{"compound": "Hf0.975Si0.025O2", "space_group": "P21/c", "system": "random alloy", "method": "r²SCAN", "mixing energy [meV/atom]": 15.7, "interaction parameter [eV per shared site]": 1.934, "density [g/cm³]": 9.95, "volume above Vegard's law [%]": 0.6}